With r²SCAN, we obtain for CuO2Ru (R-3m, #166) an enthalpy of formation of -0.75 eV atom⁻¹.